First-principles data

| formula | space group | case | functional | result | experiment |
|---|---|---|---|---|---|
| InPd9Sb2 | P-3m1, No. 164 | strained +4.5% in shear between [0001] and [1-100] | SevenNet-0 (machine-learned potential) | lowest zone-center optical phonon frequency (negative if imaginary) 24.43 cm^-1 | - |
| HgBeS2 | Pmc21, No. 26 | - | r2SCAN meta-GGA | lowest zone-center optical phonon frequency (negative if imaginary) 28.96 cm^-1; Tr(κL)/3 at room temperature 3.259 W/mK; κl,avg (300 K, no isotope scattering) 3.283 W/mK | - |
| D03 NdMg3 | - | - | DFT (PBEsol) | lowest zone-center optical phonon frequency (negative if imaginary) 164.1 cm^-1 | - |
| HfNa2SO6 | R-3, No. 148 | - | r2SCAN meta-GGA | lowest zone-center optical phonon frequency (negative if imaginary) 61.58 cm^-1 | - |
| MnSiO3 | R-3 | +1.6% biaxial strain in the (0001) plane | r2SCAN meta-GGA | lowest zone-center optical phonon frequency (negative if imaginary) 169.8 cm^-1 | - |
| TiZrO4Br4 | C2, No. 5 | - | rVV10 | lowest zone-center optical phonon frequency (negative if imaginary) 65.59 cm^-1 | - |
| VTi2WC4 | R3m, No. 160 | - | MACE-MPA-0 (machine-learned potential) | lowest zone-center optical phonon frequency (negative if imaginary) 102.4 cm^-1 | - |
| ZnMg3Se3Te | Pm, No. 6 | constrained to the Cd3ZnSe3Te lattice | r2SCAN meta-GGA | lowest zone-center optical phonon frequency (negative if imaginary) 53.77 cm^-1 | - |
| In3As2S | P-3m1 | - | SevenNet-l3i5 (machine-learned potential) | lowest zone-center optical phonon frequency (negative if imaginary) 15.86 cm^-1 | - |
| La2P | I41/amd | - | GAM | lowest zone-center optical phonon frequency (negative if imaginary) 66.47 cm^-1 | - |
| AuNaS2 | Pmmm, No. 47 | - | PET-OMat-S (machine-learned potential) | lowest zone-center optical phonon frequency (negative if imaginary) 44.88 cm^-1 | - |
| Al4Co5Si | P4/mmm, No. 123 | - | SevenNet-0 (machine-learned potential) | lowest zone-center optical phonon frequency (negative if imaginary) 90.20 cm^-1 | - |
| Sn2Rh | Fm-3m, No. 225 | +2% (001) biaxial strain, out-of-plane dimension fixed | HISS | lowest zone-center optical phonon frequency (negative if imaginary) 128.7 cm^-1 | - |
| orthorhombic Cu2GeSe3 | Imm2 | - | DFT (PBEsol) | lowest zone-center optical phonon frequency (negative if imaginary) 51.68 cm^-1; Tr(κL)/3 at room temperature 6.518 W/mK; κl,avg (300 K, no isotope scattering) 6.615 W/mK | thermal conductivity 2.4 W/(m K) (polycrystal, 298 K) |
| LaLuCu2O2Se2 | P4mm | -1% biaxial strain in the (100) plane | r²SCAN+D4 | lowest zone-center optical phonon frequency (negative if imaginary) 53.54 cm^-1; relative permittivity εr (electronic contribution, averaged over directions) 7.357; orientationally averaged refractive index in the long-wavelength limit 2.712 | - |
| Al4InP3N2 | R3m, No. 160 | - | DFT (PBEsol) | lowest zone-center optical phonon frequency (negative if imaginary) 46.37 cm^-1 | - |
| stannite SnCdCu2Te4 | - | - | DFT-LDA | lowest zone-center optical phonon frequency (negative if imaginary) 44.65 cm^-1 | - |
| MoAl2Ba3O9 | P-3m1, No. 164 | at a pressure of 2 GPa | r2SCAN meta-GGA | lowest zone-center optical phonon frequency (negative if imaginary) 101.8 cm^-1 | - |
| CuNiRuTa | Pmmm, No. 47 | biaxially strained by -1.6% in the (001) plane | HISS | lowest zone-center optical phonon frequency (negative if imaginary) 123.2 cm^-1 | - |
| Al2B2AsBi3 | C2 | - | DFT (PBEsol) | lowest zone-center optical phonon frequency (negative if imaginary) 54.84 cm^-1 | - |
| In2ScYN4 | P4mm, No. 99 | biaxially strained by +2% in the (001) plane | SevenNet-l3i5+D3(BJ) (machine-learned potential) | lowest zone-center optical phonon frequency (negative if imaginary) 100.0 cm^-1 | - |
| Na2FrAsS4 | I-42m, No. 121 | - | DFT (PBEsol) | lowest zone-center optical phonon frequency (negative if imaginary) 40.77 cm^-1; relative permittivity εr (electronic contribution, averaged over directions) 3.983; orientationally averaged refractive index in the long-wavelength limit 1.996; Δn (ne − no) 0.025 | - |
| GeSi3C4 | P-4m2, No. 115 | -3% axial strain in the [001] direction | DFT (PBEsol) | lowest zone-center optical phonon frequency (negative if imaginary) 209.9 cm^-1 | - |
| Ga2Ag2GeO6 | C2/m, No. 12 | - | PET-OMAD-S (machine-learned potential) | lowest zone-center optical phonon frequency (negative if imaginary) 64.54 cm^-1 | - |
| A15 V3Au | Pm-3n | +1.6% biaxial strain in the (110) plane, other dimensions held | DFT (PBEsol) | lowest zone-center optical phonon frequency (negative if imaginary) 78.55 cm^-1 | - |
| L12 Ir3Ta | - | at a pressure of 4 GPa | HSE06 hybrid DFT | lowest zone-center optical phonon frequency (negative if imaginary) 132.7 cm^-1 | - |
| Zn3Ir2Y | P6/mmm, No. 191 | - | PET-OMAD-S (machine-learned potential) | lowest zone-center optical phonon frequency (negative if imaginary) 75.03 cm^-1 | - |
| Zn2Ag2Y | I4/mmm, No. 139 | +2.4% (110) biaxial strain, out-of-plane dimension fixed | DFT (PBEsol) | lowest zone-center optical phonon frequency (negative if imaginary) 88.26 cm^-1 | - |
| Ca6Se3S2 | C2/m, No. 12 | - | DFT-LDA | lowest zone-center optical phonon frequency (negative if imaginary) 111.1 cm^-1 | - |
| PdAu3N | Pm-3m | - | DFT (PBEsol) | lowest zone-center optical phonon frequency (negative if imaginary) 58.43 cm^-1; electron-phonon mass enhancement parameter λ 0.316; electron mean free path at room temperature 9.412 nm | - |
| Mo2GaC MAX phase | P63/mmc | - | r2SCAN meta-GGA | lowest zone-center optical phonon frequency (negative if imaginary) 80.73 cm^-1 | - |
| Bi2CdCaCs2 | P-4m2, No. 115 | - | DFT (PBEsol) | lowest zone-center optical phonon frequency (negative if imaginary) 41.71 cm^-1; Tr(κL)/3 at room temperature 1.023 W/mK; κ_lat ⊥ c at room temperature 1.273 W/mK; κph ∥ c at room temperature 0.524 W/mK; κl,avg (300 K, no isotope scattering) 1.028 W/mK | - |